Cu$_{2}$Ga$_{2}$P$_{4}$Se$_{4}$Si$_{3}$ (P$\bar{4}$); HSE06; unit-cell volume: 307.3 Å³; number of formula units Z: 1
CuInSn (R3m); SevenNet-0 (machine-learned potential); cell volume (hexagonal axes): 198.3 Å³; number of atoms in the cell: 9